Within r2SCAN+rVV10, C13H21BrMgO (P-1) is found to have a 1s-projected electron count per H site in the occupied bands of 0.7, an occupied H 1s band centre relative to the VBM of -5.26 eV, a 2p-projected electron count per C site in the occupied bands of 3.1, an occupied C 2p band centre relative to the VBM of -4.55 eV, a 2p-projected electron count per O site in the occupied bands of 4.6 and an occupied O 2p band centre relative to the VBM of -5.12 eV.
Within DFT-r2SCAN, VSrNaO4 (P21/c) is found to have a 3d-projected electron count per V site in the occupied bands of 3.0, an occupied V 3d band centre relative to the VBM of -2.79 eV, a 2p-projected electron count per O site in the occupied bands of 5.0 and an occupied O 2p band centre relative to the VBM of -1.69 eV.
GaY3S2 (Immm) was studied in DFT-r2SCAN, where its 4d-projected electron count per Y site in the occupied bands equals 2.0, its 4s-projected electron count per Ga site in the occupied bands equals 1.2, its occupied Ga 4s band centre relative to EF equals -6.10 eV, its 4p-projected electron count per Ga site in the occupied bands equals 2.4, its occupied Ga 4p band centre relative to EF equals -1.23 eV and its 3p-projected electron count per S site in the occupied bands equals 4.7.
Within DFT-r2SCAN, Al3La2Si4 (Cmce) is found to have a 3p-projected electron count per Si site in the occupied bands of 2.8 and an occupied Si 3p band centre relative to EF of -3.14 eV.
NaCmTe2 (R-3m) was studied in r2SCAN+rVV10, where its occupation number n_6d per Cm atom equals 1.9, its occupation number n_5f per Cm atom equals 7.1, its center of gravity of occupied Cm 5f states relative to the valence band edge Ev equals -3.16 eV, its 5s-projected electron count per Te site in the occupied bands equals 1.7, its occupied Te 5s band centre relative to the VBM equals -10.15 eV and its 5p-projected electron count per Te site in the occupied bands equals 4.7.
Within r2SCAN+rVV10, PbNaCsS2 (C2/m) is found to have a 5p-projected electron count per Cs site in the occupied bands of 6.0, an occupied Cs 5p band centre relative to the VBM of -8.43 eV, a 6s-projected electron count per Pb site in the occupied bands of 1.9, an occupied Pb 6s band centre relative to the VBM of -6.87 eV, a 6p-projected electron count per Pb site in the occupied bands of 1.7 and a 3p-projected electron count per S site in the occupied bands of 5.0.
Ti3La6S14 (P3) was studied in DFT-r2SCAN, where its 5d-projected electron count per La site in the occupied bands equals 1.7, its 4f-projected electron count per La site in the occupied bands equals 0.2, its occupied La 4f band centre relative to the VBM equals -2.88 eV, its 3d-projected electron count per Ti site in the occupied bands equals 2.6, its occupied Ti 3d band centre relative to the VBM equals -3.32 eV and its 3p-projected electron count per S site in the occupied bands equals 4.6.
C14H10O5 (C2/c) was studied in r2SCAN+rVV10, where its 2p-projected electron count per C site in the occupied bands equals 2.7, its occupied C 2p band centre relative to the VBM equals -4.95 eV, its 1s-projected electron count per H site in the occupied bands equals 0.6, its occupied H 1s band centre relative to the VBM equals -6.03 eV, its 2p-projected electron count per O site in the occupied bands equals 4.6 and its occupied O 2p band centre relative to the VBM equals -4.36 eV.
Within DFT-r2SCAN, Zr4SbN2S (P-6m2) is found to have a 4d-projected electron count per Zr site in the occupied bands of 2.8, an occupied Zr 4d band centre relative to EF of -3.25 eV, a 5s-projected electron count per Sb site in the occupied bands of 1.5, an occupied Sb 5s band centre relative to EF of -10.05 eV, a 5p-projected electron count per Sb site in the occupied bands of 3.6 and an occupied Sb 5p band centre relative to EF of -3.39 eV.
Cs3RhH6 (Fm-3m) was studied in DFT-r2SCAN, where its 5p-projected electron count per Cs site in the occupied bands equals 6.0, its occupied Cs 5p band centre relative to the VBM equals -8.37 eV, its 4d-projected electron count per Rh site in the occupied bands equals 8.3, its occupied Rh 4d band centre relative to the VBM equals -0.85 eV, its 1s-projected electron count per H site in the occupied bands equals 1.3 and its occupied H 1s band centre relative to the VBM equals -1.86 eV.
Within DFT-r2SCAN, Ba2Ca3 (Cmce) is found to have a 5p-projected electron count per Ba site in the occupied bands of 6.0 and an occupied Ba 5p band centre relative to EF of -14.74 eV.
KHg(CN)2I (Cmcm) was studied in r2SCAN+rVV10, where its 3p-projected electron count per K site in the occupied bands equals 6.0, its occupied K 3p band centre relative to the VBM equals -12.62 eV, its 5d-projected electron count per Hg site in the occupied bands equals 9.8, its occupied Hg 5d band centre relative to the VBM equals -6.80 eV, its 2p-projected electron count per C site in the occupied bands equals 2.7 and its occupied C 2p band centre relative to the VBM equals -4.33 eV.
Within DFT-r2SCAN, Ga2AuHf2 (P4/mbm) is found to have a 5d-projected electron count per Hf site in the occupied bands of 3.1, an occupied Hf 5d band centre relative to EF of -2.45 eV, a 5d-projected electron count per Au site in the occupied bands of 9.4, an occupied Au 5d band centre relative to EF of -5.70 eV, a 4s-projected electron count per Ga site in the occupied bands of 1.1 and an occupied Ga 4s band centre relative to EF of -7.67 eV.
MgHgSi2As4 (I-4) was studied in DFT-r2SCAN, where its 5d-projected electron count per Hg site in the occupied bands equals 9.9, its occupied Hg 5d band centre relative to the VBM equals -6.78 eV, its 3p-projected electron count per Si site in the occupied bands equals 2.4, its 4s-projected electron count per As site in the occupied bands equals 1.6, its occupied As 4s band centre relative to the VBM equals -10.76 eV and its 4p-projected electron count per As site in the occupied bands equals 4.0.
ZrBi3K3S8 (R-3m) was studied in r2SCAN+rVV10, where its 3p-projected electron count per K site in the occupied bands equals 6.0, its occupied K 3p band centre relative to the VBM equals -13.12 eV, its 6s-projected electron count per Bi site in the occupied bands equals 2.0, its occupied Bi 6s band centre relative to the VBM equals -9.60 eV, its 6p-projected electron count per Bi site in the occupied bands equals 2.1 and its 4d-projected electron count per Zr site in the occupied bands equals 2.5.
Within DFT-r2SCAN, Mn4Co8Ge3Si (R-3m) is found to have a 4p-projected electron count per Ge site in the occupied bands of 3.3, an occupied Ge 4p band centre relative to EF of -4.69 eV, a 3p-projected electron count per Si site in the occupied bands of 3.2 and an occupied Si 3p band centre relative to EF of -4.67 eV.
Within r2SCAN+U, URa2K3O6 (C2/m) is found to have a 2p-projected electron count per O site in the occupied bands of 5.1 and an occupied O 2p band centre relative to the VBM of -2.46 eV.
AmFr8O6 (R-3) was studied in r2SCAN+rVV10, where its 6d-projected electron count per Am site in the occupied bands equals 1.5, its occupied Am 6d band centre relative to EF equals -2.98 eV, its 5f-projected electron count per Am site in the occupied bands equals 5.9, its occupied Am 5f band centre relative to EF equals -1.37 eV, its 2p-projected electron count per O site in the occupied bands equals 5.1 and its occupied O 2p band centre relative to EF equals -2.18 eV.
Within r2SCAN+U, Pu2CdCuO8 (Cmmm) is found to have a 3d-projected electron count per Cu site in the occupied bands of 9.2, an occupied Cu 3d band centre relative to the VBM of -1.97 eV, a 4d-projected electron count per Cd site in the occupied bands of 9.9, an occupied Cd 4d band centre relative to the VBM of -6.75 eV, a 6d-projected electron count per Pu site in the occupied bands of 1.5 and an occupied Pu 6d band centre relative to the VBM of -3.75 eV.
Within r2SCAN+rVV10, PbTl2LiBr5 (Cmc21) is found to have a 6s-projected electron count per Tl site in the occupied bands of 2.0, an occupied Tl 6s band centre relative to the VBM of -3.51 eV, a 6p-projected electron count per Tl site in the occupied bands of 0.8, a 6s-projected electron count per Pb site in the occupied bands of 2.0, an occupied Pb 6s band centre relative to the VBM of -6.72 eV and a 6p-projected electron count per Pb site in the occupied bands of 1.4.
In4CuEu (Cmcm) was studied in DFT-r2SCAN, where its 5d-projected electron count per Eu site in the occupied bands equals 1.8, its occupied Eu 5d band centre relative to EF equals -2.81 eV, its 4f-projected electron count per Eu site in the occupied bands equals 6.9, its occupied Eu 4f band centre relative to EF equals -0.49 eV, its 3d-projected electron count per Cu site in the occupied bands equals 9.7 and its occupied Cu 3d band centre relative to EF equals -3.56 eV.
Ca5CdPb3 (P63/mcm) was studied in DFT-r2SCAN, where its 4d-projected electron count per Cd site in the occupied bands equals 10, its occupied Cd 4d band centre relative to EF equals -9.09 eV, its 6s-projected electron count per Pb site in the occupied bands equals 1.8, its occupied Pb 6s band centre relative to EF equals -8.30 eV, its 6p-projected electron count per Pb site in the occupied bands equals 4.1 and its occupied Pb 6p band centre relative to EF equals -1.36 eV.
Pt2Rh5Ru2 (P-1) was studied in DFT-r2SCAN, where its 4d-projected electron count per Ru site in the occupied bands equals 7.1, its occupied Ru 4d band centre relative to EF equals -3.10 eV, its 4d-projected electron count per Rh site in the occupied bands equals 8.1, its occupied Rh 4d band centre relative to EF equals -3.13 eV, its 5d-projected electron count per Pt site in the occupied bands equals 8.8 and its occupied Pt 5d band centre relative to EF equals -4.09 eV.
Within r2SCAN+U, SnCrLaCaO6 (Pc) is found to have a 5s-projected electron count per Sn site in the occupied bands of 0.6, an occupied Sn 5s band centre relative to the VBM of -7.40 eV, a 5p-projected electron count per Sn site in the occupied bands of 0.9, an occupied Sn 5p band centre relative to the VBM of -4.81 eV, a 2p-projected electron count per O site in the occupied bands of 5.0 and an occupied O 2p band centre relative to the VBM of -2.92 eV.